DFT results

r2SCAN+rVV10 run on YbBr3 (C2/m) finished: absolute local spin moment on Yb including SOC = 0.73 μB
r2SCAN+rVV10 run on ZnBe2Te3 (Imm2) finished: magnetic moment per atom = 0.00 μB per atom
rVV10 run on LaTe2S (Cmcm), 2D form, 1 layer (remark: doubtful) finished: energy of cleavage = 0.50 J m⁻²
r2SCAN+U run on Li5MnO4 (P-1) finished: ΔH_f = -2.08 eV/atom